Computed values

- Ta7VAu4 (I4mm): PBEsol density of states N(E) averaged over approximately E_F ± 0.4 eV 0.731 states/eV per atom